Simulation summary

Task: estimate the r²SCAN result for ScMgPd6 (P4/mmm).
Answer: energy above the convex hull 5 meV atom⁻¹, crystal binding energy relative to isolated atoms 4.46 eV atom⁻¹, electronic DOS g(E_F) 0.83 per eV per atom, Sommerfeld parameter γ from the bare DOS at E_F 15.76 mJ/(mol K²) and crystallographic density D_x 9.51 g/cm³